DFT results

Compound  Space group  Theory  Remark  Result
Zn2Cd2SSe2Te  Amm2  r²SCAN+D3(BJ)  -  electron band mass 0.12 m_0
tetragonal intermetallic Mg3In5  I4/mmm  DFT-r2SCAN  -  compression modulus 46 GPa
Eu2O2Te  I4/mmm  DFT-r2SCAN  -  spectral width of the indefinite-permittivity range 0.61 eV; average interband ε₂ between 800 and 2500 nm 5.8
H4CoNBr3  P63  PET-OMat-S (machine-learned potential)  -  volume per atom 16.8 Å³ per atom
Au(110) (Fm-3m)/Ba3W2O9(01-12) (R-3c) contact  -  r²SCAN+rVV10 with HSE06 band edges  this method failed a lab check: a barrier's change between two metals on one substrate  electron Schottky barrier 1.87 eV; hole Schottky barrier 3.05 eV
monoclinic Rb2CaHfTe4 (rubidium calcium hafnium telluride)  P2/m  r²SCAN+rVV10  -  E_f -1.35 eV atom⁻¹
YNi5Si2  Immm  DFT-r2SCAN  -  resistivity × MFP, worst axis 21.3 ×10⁻¹⁶ Ω m²
trigonal Sr3Cu2Cd2Sb4 (strontium copper cadmium antimonide)  P-3m1  r²SCAN+rVV10  -  electron mass m* in the basal (ab) plane 0.44 m_0; m_e* along c 2.7 m_0